Computed values

1. CaF2-type NiSi2(111) on orthorhombic YSi(010): r²SCAN+rVV10 work of separation 2.11 J/m², shortest distance across 2.71 Å, contact potential 2.17 eV
2. orthorhombic intermetallic CeRhSn2 [Cmcm]: r²SCAN states at the Fermi level per eV per atom of its element (Ce 5d) 0.45, states at the Fermi level per eV per atom of its element (Ce 4f) 0.62, states at the Fermi level per eV per atom of its element (Rh 4d) 0.34, states at the Fermi level per eV per atom of its element (Sn 5s) 0.027, states at the Fermi level per eV per atom of its element (Sn 5p) 0.23
3. rhombohedral potassium gadolinium oxide KGdO2 [R-3m]: r²SCAN+U, at the ground state's structure estimated depth of Ce³⁺'s 5d level below the conduction band 0.19 eV
4. trigonal CoMgTeO6 [P312]: r²SCAN+U nearest neighbours (Co–O) 1.87 Å, nearest neighbours (Te–O) 1.92 Å, nearest neighbours (Mg–O) 2.13 Å
5. Pd3Se [Immm]: r²SCAN electrons per atom (filled shells, Pd 4d) 9.3, band centre from the Fermi level (filled shells, Pd 4d) -2.56 eV, electrons per atom (filled shells, Se 4p) 4.1, band centre from the Fermi level (filled shells, Se 4p) -5.34 eV
6. M'-TaLuO4 [P2/c], F substituting for O, 4g (0.25, 0.08, 0.59): r²SCAN with HSE06 band edges emission width at 300 K (hole capture at charge 0) 0.65 eV
7. 21R-SiC, native Si interstitial, growth conditions giving the lowest defect formation energy: r²SCAN with HSE06 band edges (remark: further charges may be stable) formation energy with Fermi level in mid gap 7.65 eV
8. tetragonal nickel gallium antimonide Ni15GaSb4 [P4/mmm]: r²SCAN mean Bader charge (Ni) -0.12 e, mean Bader charge (Ga) 0.43 e, mean Bader charge (Sb) 0.33 e
9. tetragonal intermetallic CrIrAu2 [P4/mmm]: WC (remark: doubtful: it includes the strain energy of another functional's geometry) energy of mixing from CrIr3 and CrAu3 in the Pm-3m structure 232.8 meV/atom
10. Fe2Rh2Al [R-3m], (01-15) surface: RPBE adsorption energy of O by RPBE -0.155 eV
11. hexagonal nickel arsenide NiAs [P-6m2]: r²SCAN absorption of a small sphere in water (400 to 700 nm) 24 μm²/μm³, absorption of a small sphere in water (700 to 1350 nm) 4.3 μm²/μm³
12. Nd2ThPN5 [I4/mcm]: r²SCAN (remark: 4f levels left out) energy above hull 11 meV/atom, density 8.53 g/cm³
13. triclinic C22H18CuN10O14S4(001) surface [P-1], top layer O (out of OH), then H, N, O (out of ON), O, a half layer of C, C, N (out of NH), a half layer of C, O, CO, ONH, CO (out of COH) and C, from the bulk band edges: r²SCAN+rVV10 surface electron affinity 5.41 eV
14. tetragonal beryllium gallium sulfide BeGa2S4 [I-42m]: r²SCAN energy above hull 0.0 meV/atom, cohesive energy 3.99 eV/atom, density 3.40 g/cm³
15. cubic cerium osmium phosphide CeOs4P12 [Im-3]: AM05 theoretical band gap 0.22 eV; vs lab value: optical gap = 0.3 eV (filled skutterudite, optical)
16. cubic intermetallic VRuRhAl [F-43m]: r²SCAN unscreened plasma energy of free electrons 1.94 eV, lowest plasmon 18.42 eV, sunlight absorbed by an opaque piece 44 %, daylight through a 10 nm film 14 %, mean interband ε2 from 800 to 2500 nm 28
17. trigonal scandium titanium tin nitride ScTiSnN [P-3m1]: r²SCAN bulk modulus 132 GPa
18. B1 TbTe: r²SCAN+rVV10 (remark: 4f levels left out) theoretical band gap with spin-orbit coupling 0.00 eV
19. hexagonal InN(10-10)/hexagonal ZnO(11-20) junction: r²SCAN+rVV10 with HSE06 band edges valence offset (film less substrate) 0.949 eV, conduction offset (film less substrate) -0.888 eV; vs lab value: the interface of InN with ZnO: valence band offset = 0.82 eV (in size, (0001) face, photoemission), conduction band offset = 1.85 eV (in size, (0001) face, photoemission)
20. NbO2F [Ima2], holes: r²SCAN + spin-orbit coupling Seebeck coefficient at 300 K (doping 1e+18 per cm³) 740 μV/K, Seebeck coefficient at 300 K (doping 1e+19 per cm³) 542 μV/K, Seebeck coefficient at 300 K (doping 1e+20 per cm³) 344 μV/K, Seebeck coefficient at 300 K (doping 1e+21 per cm³) 151 μV/K
21. Mg3N2 [Ia-3]: Boltzmann equation in r²SCAN share of the lattice thermal conductivity that is tunnelling between modes at 300 K by the Boltzmann equation in r2SCAN 7.22 %, ratio of the best direction's lattice thermal conductivity to the worst's at 300 K by the Boltzmann equation in r2SCAN 1.00, lattice thermal conductivity in its worst direction at 300 K by the Boltzmann equation in r2SCAN 14.47 W/(m K), mean width of the phonons, as a share of their frequency, at 300 K by the Boltzmann equation in r2SCAN 1.07 %, mean lattice thermal conductivity at 300 K by the Boltzmann equation in r2SCAN 14.47 W/(m K)
22. hexagonal Laves phase Al2Zr: optB86b-vdW volume 17.5 Å³ per atom
23. VCr2Si6 [C222]: r²SCAN elastic constant (C11) 417 GPa, elastic constant (C12) 63.3 GPa, elastic constant (C13) 101 GPa, elastic constant (C22) 433 GPa, elastic constant (C23) 96.6 GPa, elastic constant (C33) 460 GPa
24. AcPtAl4Si2 [P4/mmm]: r²SCAN permittivity at 633 nm (ε1) 9.9, permittivity at 633 nm (ε2) 25